Crystal	Symmetry	Functional	Sommerfeld coefficient γ [mJ/(mol K²)]
WPd4	I4/m	PBEsol+DMFT	9.725
ZrMoN2	P-6	PBEsol+DMFT	2.340